First-principles data

Compound, Space group, Theory, Result
HgZn2S3, Fdd2, r2SCAN, shear modulus 27.1 GPa; Young's modulus 72.0 GPa; Poisson ratio 0.33; density 5.51 g/cm³; hydrostatic bulk modulus 71.0 GPa; universal anisotropy index 0.98
Sc6FeTe2, P-62m, r2SCAN, shear modulus 42.3 GPa; Young's modulus 106 GPa; Poisson ratio 0.25; density 4.86 g/cm³; hydrostatic bulk modulus 69.9 GPa; universal anisotropy index 0.36
lead aluminum oxide (PbAl2O4), "Ama2, no. 40", r2SCAN, shear modulus 41 GPa; Young's modulus 105 GPa
thulium yttrium actinium oxide (TmY7Ac8O24), "P1, no. 1", r2SCAN, shear modulus 56 GPa; Young's modulus 148 GPa
magnesium scandium indium sulfide (MgScInS4), "Imma, no. 74", r2SCAN, shear modulus 30.2 GPa; Young's modulus 79.9 GPa; Poisson ratio 0.33; density 3.39 g/cm³; hydrostatic bulk modulus 76.2 GPa; universal anisotropy index 0.87
Ti-Au-Zn-Ga compound TiAuZnGa, "Pmmm, no. 47", r2SCAN, shear modulus 59.7 GPa; Young's modulus 156 GPa; Poisson ratio 0.30; density 10.1 g/cm³; hydrostatic bulk modulus 132 GPa; universal anisotropy index 0.24
Pd3Se2, Cmcm, r2SCAN, shear modulus 30.7 GPa; Young's modulus 85.2 GPa; Poisson ratio 0.39; density 9.20 g/cm³; hydrostatic bulk modulus 127 GPa; universal anisotropy index 0.12
rubidium manganese bromide (Rb3Mn2Br7), "I4/mmm, no. 139", r2SCAN, shear modulus 10 GPa; Young's modulus 26 GPa
CrCo2, Cmcm, r2SCAN, shear modulus 96.3 GPa; Young's modulus 236 GPa; Poisson ratio 0.22; density 8.50 g/cm³; hydrostatic bulk modulus 139 GPa; universal anisotropy index 0.60
magnesium iridium germanide (MgIr3Ge2), "Pnma, no. 62", r2SCAN, shear modulus 49 GPa; Young's modulus 133 GPa
bytízite (Cu3SbSe3), -, r2SCAN, shear modulus 21.7 GPa; Young's modulus 58.0 GPa; Poisson ratio 0.33; density 6.28 g/cm³; hydrostatic bulk modulus 56.8 GPa; universal anisotropy index 0.19
Ca4GeS5, "I4, no. 79", r2SCAN, shear modulus 36.9 GPa; Young's modulus 91.1 GPa; Poisson ratio 0.24; density 2.86 g/cm³; hydrostatic bulk modulus 57.4 GPa; universal anisotropy index 0.62